At the r²SCAN level, La2CuAl3 in Fmmm shows an enthalpy of formation of -0.40 eV/atom.
At the r²SCAN level, Hf3Rh2C2 in I4/mmm shows an enthalpy of formation of -0.97 eV/atom.
According to r²SCAN, Al2N8Sc3Y3 in R3m has an enthalpy of formation of -1.76 eV/atom.
At the r²SCAN level, Pd2SnTb2 in P4/mbm shows an enthalpy of formation of -0.99 eV/atom.
According to r²SCAN, Cs2O12Te3Zr in P4332 has an enthalpy of formation of -1.77 eV/atom.
At the r²SCAN level, Al2MoTi3 in Cmmm shows an enthalpy of formation of -0.41 eV/atom.
According to PET-MAD-S 1.6 (machine-learned potential), ordered In0.75Al0.25P0.5As0.5 in Amm2 has an enthalpy of formation of -0.43 eV/atom.
According to r2SCAN+U+rVV10, Cl8CrGe2Rb in P-3 has an enthalpy of formation of -1.28 eV/atom.